compound & space group & functional & result & experiment \\
\hline
pyrochlore Hf2La2O7 & Fd-3m & r2SCAN & modulus of rigidity (G) 94.6 GPa; Young's modulus 241 GPa; Poisson's ratio σ 0.27; volumetric mass density 7.93 g/cc; bulk modulus B 175 GPa; A^U 0.02 & density = 7.84 g/cm³ (pyrochlore) \\
Fe4LiN4 & P21/m & r2SCAN & modulus of rigidity (G) 50 GPa; Young's modulus 132 GPa & - \\